Calculated properties

Ti2NiRuSb2 (I-42d) by r²SCAN + spin-orbit coupling (remark: The undoped crystal's own electrons and holes change the coefficient by 10 μV/K or more up to 10¹⁹ per cm³ at 600 K and up to 10²⁰ at 900 K, and the second set's often at heavier doping and lower temperature too. Those values, of which some even have their sign reversed, hang on the gap, and on giving electrons and holes the same relaxation time. HSE06 gives these bands a gap of 0.75 eV) => undoped Seebeck coefficient (300 K) 17 μV/K, undoped Seebeck coefficient (600 K) -8 μV/K, undoped Seebeck coefficient (900 K) -16 μV/K
Mg2SnGeP4 (I-4) by r²SCAN + spin-orbit coupling => undoped Seebeck coefficient (900 K) -101 μV/K
TeSe3O (P1) by HSE06 + spin-orbit coupling => undoped Seebeck coefficient (best conducting, 900 K) 716 μV/K
Ga2S3 (R-3m) by r²SCAN + spin-orbit coupling (remark: The undoped crystal's own electrons and holes change the coefficient by 10 μV/K or more up to 10¹⁹ per cm³ at 600 K and up to 10²⁰ at 900 K, and the second set's often at heavier doping and lower temperature too. Those values, of which some even have their sign reversed, hang on the gap, and on giving electrons and holes the same relaxation time. r2SCAN usually makes a gap too narrow) => undoped Seebeck coefficient (300 K) -446 μV/K, undoped Seebeck coefficient (600 K) -241 μV/K, undoped Seebeck coefficient (900 K) -171 μV/K
ordered Sn0.8Ge0.2Se (I4) by r²SCAN + spin-orbit coupling (remark: The undoped crystal's own electrons and holes change the coefficient by 10 μV/K or more up to 10¹⁹ per cm³ at 600 K and up to 10²⁰ at 900 K, and the second set's often at heavier doping and lower temperature too. Those values hang on the gap, and on giving electrons and holes the same relaxation time. r2SCAN usually makes a gap too narrow. HSE06 gives these bands a gap of 0.34 eV) => undoped Seebeck coefficient (300 K) -70 μV/K, undoped Seebeck coefficient (600 K) -27 μV/K, undoped Seebeck coefficient (900 K) 0 μV/K
Ge8Te7Se (R3m) by HSE06 + spin-orbit coupling => undoped Seebeck coefficient (300 K) 113 μV/K, undoped Seebeck coefficient (600 K) 141 μV/K, undoped Seebeck coefficient (900 K) 115 μV/K
MgIn2Se4 (R-3m) by HSE06 + spin-orbit coupling => undoped Seebeck coefficient (a, 900 K) -533 μV/K, undoped Seebeck coefficient (c, 900 K) -690 μV/K
Au3GeP7 (P2_1/m) by r²SCAN + spin-orbit coupling (remark: The undoped crystal's own electrons and holes change the coefficient by 10 μV/K or more up to 10²⁰ per cm³ at 300 K, up to 10²¹ at 600 K and up to 10²¹ at 900 K, and the second set's often at heavier doping and lower temperature too. Those values hang on the overlap, and on giving electrons and holes the same relaxation time. r2SCAN can close a real gap. HSE06 gives these bands no gap) => undoped Seebeck coefficient (best conducting, 300 K) 47 μV/K, undoped Seebeck coefficient (best conducting, 600 K) 65 μV/K, undoped Seebeck coefficient (best conducting, 900 K) 73 μV/K, undoped Seebeck coefficient (second, 300 K) -36 μV/K, undoped Seebeck coefficient (second, 600 K) -66 μV/K, undoped Seebeck coefficient (second, 900 K) -85 μV/K
AgInP2Se6 (P-31c) by r²SCAN + spin-orbit coupling (remark: The undoped crystal's own electrons and holes change the coefficient by 10 μV/K or more up to 10¹⁹ per cm³ at 900 K, and the second set's often at heavier doping and lower temperature too. Those values hang on the gap, and on giving electrons and holes the same relaxation time. r2SCAN usually makes a gap too narrow. HSE06 gives these bands a gap of 1.42 eV) => undoped Seebeck coefficient (a, 600 K) -585 μV/K, undoped Seebeck coefficient (a, 900 K) -413 μV/K, undoped Seebeck coefficient (c, 600 K) -705 μV/K, undoped Seebeck coefficient (c, 900 K) -474 μV/K
K2Se2 (P-62m) by HSE06 + spin-orbit coupling => undoped Seebeck coefficient (900 K) -710 μV/K
Ca3AsP (P2_1/c) by HSE06 + spin-orbit coupling => undoped Seebeck coefficient (best conducting, 900 K) 670 μV/K, undoped Seebeck coefficient (third, 900 K) -641 μV/K